Simulation summary

Crystal, Method, Result
1L-InSe/1L-SnS, HSE06 with r2SCAN's spin-orbit shift, calculated band gap of SnS 2.126 eV; calculated band gap of InSe 2.388 eV
1L-MoxW1−xSe2 (x = 0.75)/1L-HfNCl, HSE06 with r2SCAN's spin-orbit shift, calculated band gap of HfNCl 3.373 eV; calculated band gap of Mo0.75W0.25Se2 1.776 eV